Simulation summary

LDA predicts that HfTi2Fe [P4/mmm] has a volume of the conventional unit cell (4 atoms) of 59.96 Å³ and a volume per atom of 14.99 Å³.